Calculated properties

rhodium(III) bromide (space group Pnma, #62)
functional: Boltzmann equation in r2SCAN+U+rVV10
share of the lattice thermal conductivity that is tunnelling between modes at 300 K by the Boltzmann equation in r2SCAN+U: 1.75 %
lattice thermal conductivity in its worst direction at 300 K by the Boltzmann equation in r2SCAN+U: 0.56 W/(m K)
ratio of the best direction's lattice thermal conductivity to the worst's at 300 K by the Boltzmann equation in r2SCAN+U: 25.88
mean width of the phonons, as a share of their frequency, at 300 K by the Boltzmann equation in r2SCAN+U: 1.10 %
mean lattice thermal conductivity in r2SCAN+U with dispersion forces at 300 K: 5.19 W/(m K)